DFT results

formula  space group  case  functional  remark  result
YCo₄B  P6/mmm  -  r2SCAN meta-GGA  -  Y-4d N(EF) per eV per Y atom 0.30; Co-3d N(EF) per eV per Co atom 0.62; B-2p N(EF) per eV per B atom 0.25
V₆CrSn  Pm3̄  -  r2SCAN meta-GGA  -  L* 83; color coordinate a* -1; colour coordinate b* 4; chroma (C*ab) 4
ZrInSb  P4/nmm  -  r2SCAN+rVV10  -  average volume per atom 24.4 Å³/atom
Hf₂ZrNi₂  P4/mbm  -  r2SCAN meta-GGA  -  plasma energy ħω_p 2.90 eV; root mean square (RMS) electron velocity on the Fermi surface 2.48 ×10⁵ m/s; resistivity–mean free path product (ρλ) 15.5 ×10⁻¹⁶ Ω m²; plasma frequency along the direction where it is lowest 2.34 eV; ωp,max 3.78 eV; ρλ along the most favorable axis 9.22 ×10⁻¹⁶ Ω m²
MoSeTe  Cm  (100) in-plane biaxial strain of -0.5%  HSE06@PBE  -  calculated energy gap 1.21 eV
Gd3ScO  Pm-3m  at 4.5 GPa  DFT (PBEsol)  not the ground state  lowest ω_opt(Γ) (< 0 if imaginary) 100.8 1/cm
Co2RhGa3  P4/mmm  -  r2SCAN meta-GGA  -  volume-normalised absorption cross-section of a small spherical particle in water over 400–700 nm 17 μm²/μm³; volume-normalised absorption cross-section of a small spherical particle in water over 700–1350 nm 6.5 μm²/μm³
Zr₃VRu₄  P4/mmm  -  r2SCAN meta-GGA  -  plasma energy ħω_p 2.95 eV; root mean square (RMS) electron velocity on the Fermi surface 3.89 ×10⁵ m/s; resistivity–mean free path product (ρλ) 26.1 ×10⁻¹⁶ Ω m²; plasma frequency along the direction where it is lowest 2.91 eV; ωp,max 2.97 eV; ρλ along the most favorable axis 25.5 ×10⁻¹⁶ Ω m²
MnFe₂Sb₂(PO₄)₆  R3̄  -  r2SCAN+U  -  magnetic moment per atom 0.14 Bohr magnetons per atom
HgP₂  Pna2₁  300 K  r2SCAN meta-GGA  -  κph 1.9 W/m·K; lattice thermal conductivity κl in the absence of isotopic disorder 1.9 W/m·K; lattice thermal conductivity at a grain size of 100 nm 1.1 W/m·K; lattice component of thermal diffusivity 1.2 mm²/s; isochoric heat capacity per unit volume 1.59 MJ/(m³ K); specific-heat-weighted anharmonic phonon linewidth in percent of frequency 2.2
CsK₂LaCl₆  R3  -  r2SCAN+rVV10  -  abs(CQ) for La 1.02 MHz; highest nuclear quadrupole resonance frequency of lanthanum 0.219 MHz
Cs4CdZnPb2  C2/m  -  MACE-MPA-0 (machine-learned potential)  -  VRH shear modulus G 3.82 GPa; polycrystalline Young's modulus (Hill) 10.16 GPa; Poisson's ratio (Hill) 0.331; vL (polycrystal) 1.752 km s⁻¹; aggregate shear-wave velocity VS 0.880 km s⁻¹; θD^el 81.22 K